{"formula": "rock salt cobalt monoxide", "sg": "#225", "xc": "vdW-DF3-opt2", "remark": "the same as without the splitting, since it is a metal in vdW-DF3-opt2", "highest phonon at Γ with LO-TO splitting [cm⁻¹]": 374, "expt.": "zone-centre LO phonon 546 cm⁻¹"}
{"formula": "Rb2PoCl6", "sg": "I4/m", "xc": "GGA-PBEsol", "lowest optical phonon at the zone centre (negative if imaginary) [cm⁻¹]": 25.08, "mean electronic relative permittivity": 3.221, "long-wavelength refractive index (mean over directions)": 1.795, "birefringence (extraordinary less ordinary index)": -0.003}
{"formula": "EuYbH2Br2", "sg": "#99", "xc": "r²SCAN", "electrons per atom (filled shells, Yb 4f)": 13.9, "band centre from the valence band top (filled shells, Yb 4f) [eV]": -0.07, "electrons per atom (filled shells, H 1s)": 1.2, "band centre from the valence band top (filled shells, H 1s) [eV]": -4.81, "electrons per atom (filled shells, Br 4p)": 5.3, "band centre from the valence band top (filled shells, Br 4p) [eV]": -5.48}
{"formula": "Cd2P3I", "sg": "#15", "xc": "r²SCAN", "elastic constant (C46) [GPa]": -4.3}